Q: What does r²SCAN give for monoclinic yttrium silver germanide YAgGe2 (P21/m, no. 11)?
A: The field gradient Vzz (Y) is 0.46 ×10²¹ V/m², the field gradient's asymmetry (Y) is 0.26, the field gradient Vzz (Ag) is -2.91 ×10²¹ V/m² and the field gradient's asymmetry (Ag) is 0.18.

Task: estimate the r²SCAN+rVV10 result for monoclinic potassium scandium aluminum selenide K3Sc2AlSe6 (C2/m, no. 12).
Answer: electron effective mass 0.71 m_e